{"compound": "Ga3Am(BO3)4", "space_group": "C2", "method": "r2SCAN", "m_e* [m0]": 26.00}
{"compound": "C4H10N4Se2", "space_group": "P-1", "system": "at a pressure of 4 GPa", "method": "r2SCAN+rVV10", "m_e* [m0]": 2.15}
{"compound": "H2SeBr6", "space_group": "C2/c", "method": "r2SCAN+rVV10", "m_e* [m0]": 4.60}
{"compound": "terbium oxysulfide (Tb2O2S)", "space_group": "P-3m1", "method": "r2SCAN", "m_e* [m0]": 0.66}
{"compound": "KTl2NdI6", "space_group": "R3", "method": "r2SCAN+rVV10", "m_e* [m0]": 3.10}
{"compound": "TlCdSbCl6", "space_group": "P312", "method": "MGGAC", "m_e* [m0]": 1.24}
{"compound": "CsMnTe2", "space_group": "C2/m", "method": "r2SCAN+rVV10", "m_e* [m0]": 1.20}
{"compound": "SnNb3(PO4)6", "space_group": "R3", "method": "r2SCAN", "m_e* [m0]": 4.10}
{"compound": "Sb2Te2Se3", "space_group": "C2/m", "method": "SCAN+rVV10", "m_e* [m0]": 0.17}
{"compound": "Na4PmTm3Te8", "space_group": "R-3m", "method": "r2SCAN+rVV10", "m_e* [m0]": 0.49}
{"compound": "AgWAsO6", "space_group": "P-31c", "method": "r2SCAN", "m_e* [m0]": 0.67}
{"compound": "Cs2ZrBrCl5", "space_group": "Cm", "method": "PBEsol", "remark": "doubtful", "m_e* [m0]": 2.19}
{"compound": "Bi2OS2", "space_group": "P4/nmm", "system": "at 2 GPa", "method": "rev-vdW-DF2", "m_e* [m0]": 0.23}
{"compound": "Cs6SnCl8", "space_group": "R-3", "method": "r2SCAN+rVV10", "m_e* [m0]": 3.10}
{"compound": "CsO2Cl", "space_group": "Cmcm", "system": "(100) in-plane biaxial strain of +3%, no out-of-plane cell relaxation", "method": "GLLB-SC", "remark": "doubtful: the differences between the cells may be largely numerical noise or rounding", "m_e* [m0]": 1.22}
{"compound": "BaLaO2Cl", "space_group": "P4mm", "method": "r2SCAN", "m_e* [m0]": 0.57}
{"compound": "wurtzite gallium arsenide", "system": "+3.6% shear deformation between [0001] and [1-100]", "expt.": "unstrained GaAs (phase not stated): electron mass = 0.067 m_e (isotropic)", "method": "PBEsol+D3(BJ)", "m_e* [m0]": 0.04}
{"compound": "hexagonal lanthanum bromide", "method": "r2SCAN+rVV10", "m_e* [m0]": 35.00}
{"compound": "NaCr3Se3", "space_group": "P6_3/m", "method": "r2SCAN", "m_e* [m0]": 0.97}
{"compound": "Na2ScInSi4O12", "space_group": "C2", "method": "r2SCAN", "m_e* [m0]": 0.52}
{"compound": "C5H9N2O8Tb", "space_group": "C222_1", "method": "r2SCAN+rVV10", "m_e* [m0]": 6.50}
{"compound": "Ca2HgZnS4", "space_group": "R3m", "method": "PBEsol", "m_e* [m0]": 0.18}
{"compound": "Dion–Jacobson layered perovskite rubidium calcium tantalate", "method": "r2SCAN", "m_e* [m0]": 0.44}
{"compound": "Y2CClF", "space_group": "P3m1", "method": "r2SCAN+rVV10", "m_e* [m0]": 0.69}